1. FrAuBr2Cl (space group I4/mmm): r2SCAN+rVV10 principal component of the electric field gradient at the chlorine site 19.6 ×10²¹ V/m², Cl quadrupolar asymmetry parameter ηQ 0.00, absolute value of eQV_zz/h at the chlorine nucleus 38.8 MHz, position of the highest-frequency peak in the chlorine NQR spectrum 19.4 MHz
2. C10H18CaO5 (space group #2): r2SCAN+rVV10 principal component of the electric field gradient at the calcium site -2.05 ×10²¹ V/m², Ca quadrupolar asymmetry parameter ηQ 0.99, absolute value of eQV_zz/h at the calcium nucleus 2.02 MHz, position of the highest-frequency peak in the calcium NQR spectrum 0.387 MHz
3. Pd3AuGa4 (space group #146): DFT (r2SCAN) principal component of the electric field gradient at the palladium site 0.84 ×10²¹ V/m², Pd quadrupolar asymmetry parameter ηQ 0.82, absolute value of eQV_zz/h at the palladium nucleus 13.4 MHz, position of the highest-frequency peak in the palladium NQR spectrum 3.65 MHz
4. Y12Co6Zn (space group #204): DFT (r2SCAN) principal component of the electric field gradient at the zinc site 0.00 ×10²¹ V/m²